| Compound | Space group | Theory | Average DOS within approximately ±0.4 eV of the Fermi level [states/eV per atom] |
|---|---|---|---|
| CuO | Cmce, no. 64 | SCAN | 0.600 |